Task: estimate the HSE result for V2CTe (space group P63/mmc).
Answer: cell volume V (8 atoms) 108.7 Å³ and volume per atom 13.59 Å³

Task: estimate the MACE-MPA-0 (machine-learned potential) result for CaCeZr2O7 (space group Imma).
Answer: unit-cell volume (Z = 4) 610.6 Å³

Q: What does r²SCAN+rVV10 give for Tl2NdSmSe4 (space group P2/m)?
A: The volume of the unit cell (Z = 1) is 239.8 Å³ and the volume per atom is 29.97 Å³.

Task: estimate the r²SCAN+D3(BJ) result for Pd3Te2Se2 (space group Cm).
Answer: cell volume 295.1 Å³ and number of atoms in the cell 14

Q: What does r²SCAN give for YRhGa2 (space group Cmcm)?
A: The conventional cell volume is 289.4 Å³ and the number of atoms in the cell is 16.

Task: estimate the PET-OMat-S+D3(BJ) (machine-learned potential) result for Se2S (space group C2).
Answer: cell volume V 146.5 Å³ and number of atoms in the cell 6

Task: estimate the mBEEF result for Mo2SnC (space group P-6m2).
Answer: unit cell volume (Z = 1) 56.94 Å³

Task: estimate the r²SCAN result for CsRbHfCl6 (space group F-43m).
Answer: volume of the unit cell (Z = 4) 1109 Å³ and volume per atom 30.80 Å³

Task: estimate the GGA-PBE result for MoMnB4 (space group Pmmm).
Answer: unit cell volume (6 atoms) 49.80 Å³

Q: What does GGA-PBE give for Ba3TaTi2O9 (space group P4/mmm)?
A: The unit cell volume (15 atoms) is 203.4 Å³.

Task: estimate the GGA-PBEsol result for In2B3As3Sb2 (space group Imm2).
Answer: unit cell volume 411.2 Å³ and number of formula units Z 2

Q: What does PET-MAD-S 1.6 (machine-learned potential) give for vacancy-ordered double perovskite rubidium hafnium chloride (space group Fm-3m)?
A: The cell volume V is 1054 Å³, the number of atoms in the cell is 36 and the volume per atom is 29.29 Å³.

Q: What does r²SCAN+rVV10 give for KNpGeBr6 (space group P-31c)?
A: The unit cell volume is 637.6 Å³ and the number of atoms in the cell is 18.

Task: estimate the CHGNet 0.3.0 (machine-learned potential) result for SrPbH2O2ClBr (space group P3m1).
Answer: volume of the unit cell (Z = 1) 160.1 Å³

Task: estimate the SevenNet-0 (machine-learned potential) result for InB4N5 (space group R3m) (remark: doubtful: it relaxed to a cell whose proportions differ from the given one's by over 8%).
Answer: conventional cell volume (hexagonal axes, 30 atoms) 221.6 Å³ and volume per atom 7.386 Å³

Task: estimate the r²SCAN result for LaRu2Ge2 (space group I4/mmm).
Answer: conventional cell volume 189.1 Å³, number of formula units Z 2 and volume per atom 18.91 Å³

Q: What does r²SCAN give for CaFeHf2N4 (space group Cmcm)?
A: The volume of the conventional unit cell is 393.3 Å³ and the number of atoms in the cell is 32.

Q: What does PET-OMAD-S (machine-learned potential) give for HfSiO4 (space group Cmmm)?
A: The unit cell volume (12 atoms) is 121.2 Å³.

Task: estimate the r²SCAN+U result for Pb2Cu3B4O11 (space group P2/c).
Answer: unit cell volume (Z = 2) 472.0 Å³

Task: estimate the GGA-PBE result for NaBaZrBiO6 (space group F-43m).
Answer: unit cell volume (Z = 4) 590.3 Å³

Q: What does PET-MAD-S 1.6 (machine-learned potential) give for Li2ThGeSe2S2 (space group P2/m)?
A: The conventional cell volume (8 atoms) is 177.8 Å³.

Q: What does GGA-PBEsol give for Ba2PI (space group P-3m1)?
A: The conventional cell volume is 154.9 Å³ and the number of atoms in the cell is 4.

Task: estimate the r²SCAN result for BiCuO2 (space group P63/mmc).
Answer: unit cell volume (8 atoms) 138.2 Å³

Task: estimate the r²SCAN result for RbSmGaH7 (space group P21).
Answer: unit-cell volume 1203 Å³, number of formula units Z 8 and volume per atom 15.04 Å³

Task: estimate the GGA-PBEsol result for PbOsF6 (space group R-3).
Answer: cell volume V (hexagonal axes, 24 atoms) 319.6 Å³

Task: estimate the r²SCAN+rVV10 result for CuAlSnSe4 (space group I-4).
Answer: unit cell volume 343.8 Å³ and number of formula units Z 2

Task: estimate the r²SCAN+rVV10 result for ordered In0.5Al0.5Se0.25Te0.75 (space group P3m1).
Answer: unit-cell volume (8 atoms) 254.1 Å³ and volume per atom 31.77 Å³

Task: estimate the r²SCAN result for Sc2Cr4Ni3C3 (space group C2/c).
Answer: unit-cell volume (Z = 4) 547.7 Å³

Q: What does GGA-PBEsol give for chalcopyrite MgSiN2 (space group I-42d)?
A: The volume of the unit cell (16 atoms) is 169.8 Å³ and the volume per atom is 10.61 Å³.

Task: estimate the r²SCAN result for Sr3CaSb2O9 (space group P21/c).
Answer: volume of the conventional unit cell 820.8 Å³ and number of formula units Z 4

Task: estimate the MACE-MPA-0 (machine-learned potential) result for YbLa2O4I (space group P4/mmm).
Answer: unit cell volume 156.7 Å³, number of atoms in the cell 8 and volume per atom 19.58 Å³

Q: What does r²SCAN give for PdInSb (space group Cmce)?
A: The cell volume V is 524.6 Å³ and the number of formula units Z is 8.